DFT results

Within r²SCAN, the barium strontium tin sulfide Ba3SrSn2S8 in C2, no. 5 is found to have a volume of the conventional unit cell of 835.3 Å³ and a number of atoms in the cell of 28.
Ba3Lu2O6 in I4/mmm was studied in r²SCAN, where its volume of the conventional unit cell equals 395.6 Å³ and its number of atoms in the cell equals 22.
MnRuPd6 in Fm-3m was studied in r²SCAN, where its volume of the conventional unit cell equals 477.1 Å³, its number of atoms in the cell equals 32 and its volume per atom equals 14.91 Å³.
Within rev-vdW-DF2, ReTe2 in P63/mmc is found to have a volume of the conventional unit cell (Z = 2) of 156.3 Å³.
Within AM05, La2Au2Zn4InGa in C222, no. 21 is found to have a volume of the conventional unit cell of 397.8 Å³, a number of formula units Z of 2 and a volume per atom of 19.89 Å³.
Within PBE+U, the barium cobalt lead oxide Ba5CoPb3O12 in Cm, no. 8 is found to have a volume of the conventional unit cell of 748.0 Å³, a number of formula units Z of 2 and a volume per atom of 17.81 Å³.
Within PET-OMAD-S (machine-learned potential), rock-salt cesium chloride is found to have a volume of the conventional unit cell (Z = 4) of 326.9 Å³.
Ga3N2P in Cmc21, no. 36 was studied in HSE, where its volume of the conventional unit cell (24 atoms) equals 332.6 Å³ and its volume per atom equals 13.86 Å³.
Within r²SCAN, Cs2UTe3O12 in R-3m, no. 166 is found to have a volume of the conventional unit cell (hexagonal axes, 54 atoms) of 892.6 Å³.
gallium antimonate in I41md, no. 109 was studied in r²SCAN, where its volume of the conventional unit cell (Z = 4) equals 258.0 Å³.
Mg3ZnO4 in Imm2 was studied in GGA-PBE, where its volume of the conventional unit cell equals 183.3 Å³, its number of formula units Z equals 2 and its volume per atom equals 11.46 Å³.
the zirconium molybdenum nitride ZrMoN2 in P-3m1, no. 164 was studied in GGA-PBE, where its volume of the conventional unit cell equals 45.19 Å³ and its number of atoms in the cell equals 4.
Hf2GeO6 in Immm, no. 71 was studied in r²SCAN, where its volume of the conventional unit cell (18 atoms) equals 182.3 Å³ and its volume per atom equals 10.13 Å³.
LaMn4C in Amm2 was studied in GGA-PBE, where its volume of the conventional unit cell (24 atoms) equals 337.0 Å³.
Within r2SCAN0, lithium triborate in P1, no. 1 is found to have a volume of the conventional unit cell of 71.10 Å³ and a number of formula units Z of 1.
Within PET-OMat-S (machine-learned potential), the gallium aluminum antimonide Ga5AlSb6 in R3, no. 146 is found to have a volume of the conventional unit cell (hexagonal axes, 36 atoms) of 1083 Å³ and a volume per atom of 30.08 Å³.
HfSi3C2Ge2 in Cmm2 was studied in r²SCAN, where its volume of the conventional unit cell (16 atoms) equals 256.5 Å³ and its volume per atom equals 16.03 Å³.
Within r2SCAN+U, the thallium indium titanium fluoride TlInTiF6 in Cm, no. 8 is found to have a volume of the conventional unit cell of 295.6 Å³ and a number of atoms in the cell of 18.
Within r²SCAN, Sc2ZnGa in I4/mmm is found to have a volume of the conventional unit cell of 296.0 Å³ and a number of formula units Z of 4.
the gadolinium platinum gold germanide Gd2Pt3AuGe4 in P-4m2, no. 115 was studied in r²SCAN, where its volume of the conventional unit cell (10 atoms) equals 189.1 Å³ and its volume per atom equals 18.91 Å³.
Within r2SCAN+U, MnCrBO4 in Pnma, no. 62 is found to have a volume of the conventional unit cell of 261.8 Å³ and a number of atoms in the cell of 28.
Within GGA-PBEsol, the cesium sodium sulfide CsNaS in P-6m2, no. 187 is found to have a volume of the conventional unit cell (Z = 1) of 93.89 Å³.
Within GGA-PBEsol, Al4Se3S3 in P1, no. 1 is found to have a volume of the conventional unit cell of 229.8 Å³ and a number of formula units Z of 1.
Within DFT-LDA, Na2H2OS in Pm is found to have a volume of the conventional unit cell (6 atoms) of 77.65 Å³.